{"formula": "tetragonal RbAgSe", "sg": "P4/nmm, tetragonal", "xc": "HSE06", "calculated band-gap energy [eV]": 1.4}
{"formula": "orthorhombic Hf2ZrN4", "sg": "Cmcm, orthorhombic", "xc": "HSE06", "calculated band-gap energy [eV]": 0.7}
{"formula": "orthorhombic Rb2Ag2HfTe4", "sg": "C222, orthorhombic", "xc": "HSE06", "calculated band-gap energy [eV]": 2.1}
{"formula": "monoclinic C6H4Br2O2S", "sg": "Pc, monoclinic", "case": "under biaxial strain of -2% in the (001) plane", "xc": "LDA", "calculated band-gap energy [eV]": 2.8}